- Sr2CaSnN in P4/mmm, No. 123: r²SCAN+rVV10 worst-axis resistivity scaling figure of merit ρ0 × λ 44.5 ×10⁻¹⁶ Ω m²
- CaYCu3 in Cmcm, No. 63: r²SCAN worst-axis resistivity scaling figure of merit ρ0 × λ 16.9 ×10⁻¹⁶ Ω m²
- Sc4Hf4Zr in C2/m, No. 12: r²SCAN worst-axis resistivity scaling figure of merit ρ0 × λ 46.0 ×10⁻¹⁶ Ω m²
- Ti2PtAu in P4/mmm, No. 123: r²SCAN worst-axis resistivity scaling figure of merit ρ0 × λ 10.1 ×10⁻¹⁶ Ω m²
- Sn2SbTe in R-3m, No. 166: r²SCAN+rVV10 worst-axis resistivity scaling figure of merit ρ0 × λ 11.9 ×10⁻¹⁶ Ω m²
- VZn3 in P4/mmm: r²SCAN worst-axis resistivity scaling figure of merit ρ0 × λ 26.1 ×10⁻¹⁶ Ω m²
- Pd2CuAl3 in P-3m1, No. 164: r²SCAN worst-axis resistivity scaling figure of merit ρ0 × λ 16.3 ×10⁻¹⁶ Ω m²
- Ca2Pt7Si12 in P-3, No. 147: r²SCAN worst-axis resistivity scaling figure of merit ρ0 × λ 40.7 ×10⁻¹⁶ Ω m²
- V2W7 in P-3m1: r²SCAN worst-axis resistivity scaling figure of merit ρ0 × λ 10.9 ×10⁻¹⁶ Ω m²
- MgMn2C in P63/mmc, No. 194: r²SCAN worst-axis resistivity scaling figure of merit ρ0 × λ 54.5 ×10⁻¹⁶ Ω m²
- Sc2Fe3Ru in R-3m, No. 166: r²SCAN worst-axis resistivity scaling figure of merit ρ0 × λ 20.0 ×10⁻¹⁶ Ω m², spin polarization of the current 36 %
- hexagonal close-packed Eu: r²SCAN worst-axis resistivity scaling figure of merit ρ0 × λ 46.2 ×10⁻¹⁶ Ω m²
- FeCoRh2 in I-4m2, No. 119: r²SCAN worst-axis resistivity scaling figure of merit ρ0 × λ 11.0 ×10⁻¹⁶ Ω m², spin polarization of the current -3 %
- YAg2Sn in Pmmn, No. 59: r²SCAN worst-axis resistivity scaling figure of merit ρ0 × λ 29.0 ×10⁻¹⁶ Ω m²
- Sr2Rh7P6 in P-421m, No. 113: r²SCAN worst-axis resistivity scaling figure of merit ρ0 × λ 61.1 ×10⁻¹⁶ Ω m²
- Sc3HfZr4 in Pmn21, No. 31: r²SCAN worst-axis resistivity scaling figure of merit ρ0 × λ 30.7 ×10⁻¹⁶ Ω m²